Computed values

Calculations on defect chalcopyrite CdGa₂S₄ with DFT (PBEsol) yield a total magnetization of 0.00 μB per formula unit. With r²SCAN+rVV10, we obtain for BiInO₃ (R3c, No. 161) a total magnetic moment of 0.00 μB per formula unit. Calculations on EuNpO₄ (R-3m, No. 166) with DFT (r2SCAN) yield a net moment per formula unit of 8.00 μB. Calculations on Co2Pt3Al5 (Cmmm) with rev-vdW-DF2 (remark: another spin order may be lower) yield a total magnetization per formula unit of 1.18 μB. Calculations on K2SrCdSb2 (Pmc21) with r²SCAN+rVV10 yield a total magnetic moment per formula unit of 0.00 μB. With DFT (r2SCAN), we obtain for CaMoO₄ (I4₁/amd, No. 141) a total spin moment of 0.00 μB/formula unit. Calculations on CaGd₃Se₄ (Cmmm, No. 65) with WC (remark: not the ground state) yield a total magnetization per formula unit of 20.49 μB. Calculations on LiAlGeTe4 (I-4) with DFT (r2SCAN) yield a net magnetic moment of 0.00 μB per formula unit. With DFT (r2SCAN), we obtain for CuAl₃Te₅ (P1, No. 1) a net magnetic moment of 0.00 μB/formula unit. Calculations on MoSe₂ (R3m, No. 160) with HSE06+D3 yield a magnetic moment of 0.00 μB per formula unit. Calculations on Fe₅Pt₄ (I4/mmm, No. 139) with DFT (r2SCAN) yield a net magnetic moment of 16.92 μB per formula unit. With r²SCAN+U, we obtain for Am₂Ti₃O₈ (C2/m, No. 12) a net magnetic moment of 14.00 μB per formula unit.